Computed values

Compound, Space group, Theory, Result
ferroelectric NbLiO₃, No. 161, DFT (r2SCAN), unit-cell volume (hexagonal axes) 317.4 Å³; number of atoms in the cell 30; volume per atom 10.58 Å³
WCoN₂, No. 63, DFT (r2SCAN), volume of the unit cell (16 atoms) 156.6 Å³; volume per atom 9.790 Å³
InZr₃N₂, No. 194, PET-OMAD-S (machine-learned potential), unit cell volume 182.9 Å³; number of formula units Z 2
Co₂FeHf₃N, No. 227, DFT (r2SCAN), cell volume V 1575 Å³; number of formula units Z 16
HfZnN₂, No. 156, r²SCAN+rVV10, unit-cell volume 47.88 Å³; number of formula units Z 1; volume per atom 11.97 Å³
Ca₃SbI₃, No. 221, r²SCAN+rVV10, unit cell volume (7 atoms) 253.1 Å³
CdBiS2Cl, C2/m, DFT (PBEsol), unit cell volume (Z = 4) 465.5 Å³
BaB₆, No. 221, AM05, unit-cell volume (Z = 1) 76.37 Å³
Sb₇GaAs₈, No. 6, DFT-LDA, unit cell volume (16 atoms) 382.1 Å³
TiWCa₂O₆, No. 12, HISS, unit cell volume (20 atoms) 228.4 Å³; volume per atom 11.42 Å³
MgK₂H₄, No. 139, DFT (r2SCAN), volume of the unit cell (Z = 2) 217.6 Å³; volume per atom 15.54 Å³
Al₃CuAs₂Se₂, No. 115, DFT-LDA, unit cell volume (Z = 1) 172.3 Å³
K2CePu2S6, C2/m, r²SCAN+rVV10, unit cell volume (22 atoms) 639.1 Å³
CaC2-type KO₂, -, r²SCAN0, cell volume V 101.0 Å³; number of formula units Z 2
CaFe4Si2, P42/mnm, DFT (r2SCAN), cell volume V (14 atoms) 203.3 Å³
CrRbTe₂, No. 164, r²SCAN+rVV10, unit cell volume 122.5 Å³; number of formula units Z 1
ZnIn₄S₃, No. 13, PET-OMAD-S (machine-learned potential), conventional cell volume (Z = 2) 348.0 Å³
Nb₃HfCN₂, No. 44, MACE-MPA-0 (machine-learned potential), cell volume V 175.6 Å³; number of formula units Z 2
Cd₂Hg₂MgS₅, No. 44, r²SCAN-L, unit cell volume 506.1 Å³; number of formula units Z 2
La3Y5ScGa6, F222, DFT (PBEsol), conventional cell volume (Z = 4) 1549 Å³; volume per atom 25.82 Å³
CuAl, No. 59, EAM (force field), unit cell volume (Z = 2) 52.52 Å³
beta-Ga₂O₃, No. 12, rVV10, cell volume (Z = 4) 222.3 Å³
B2 LaMg, No. 221, DFT (PBEsol), cell volume V (2 atoms) 59.75 Å³; volume per atom 29.88 Å³
Au₂ThNa₂Se₄, No. 12, PET-MAD-S 1.6 (machine-learned potential), volume of the conventional unit cell 443.1 Å³; number of formula units Z 2
HfRb₂I₆, No. 87, r²SCAN+rVV10, unit-cell volume 749.2 Å³; number of atoms in the cell 18; volume per atom 41.62 Å³
ScNaO₂, No. 122, DFT (r2SCAN), conventional cell volume 242.4 Å³; number of atoms in the cell 16
AlZnBO₄, No. 62, r²SCANh, volume of the unit cell (28 atoms) 243.9 Å³
AgCu2, Cmcm, MACE-MPA-0 (machine-learned potential), volume of the conventional unit cell (Z = 4) 169.8 Å³
Au₄LuYO₈, No. 82, SevenNet-l3i5 (machine-learned potential), unit cell volume 363.2 Å³; number of formula units Z 2; volume per atom 12.97 Å³
ordered In₀.₅Ga₀.₅S, No. 123, DFT (PBEsol), volume of the unit cell 79.09 Å³; number of atoms in the cell 4
SrAg2Cu, R3m, r²SCAN+SOC, "unit-cell volume (hexagonal axes, 12 atoms) 280.5 Å³"
Co₂NpGe₂, No. 139, DFT (r2SCAN), unit cell volume (Z = 2) 157.9 Å³; volume per atom 15.79 Å³